Computed values

With r²SCAN, we obtain for amorphous Ge33S37Se30 (remark: a learned potential made the glass) a static k value of 7.190.